NaCmI4 in P-1 by r2SCAN+rVV10 → Cm 6d PDOS per atom integrated over occupied states 1.9, Cm 5f PDOS per atom integrated over occupied states 7.1, centre of the filled Cm 5f band with respect to the valence band maximum -2.83 eV, I 5p orbital occupancy per atom 5.4, occupied I 5p band center relative to the valence band maximum -1.47 eV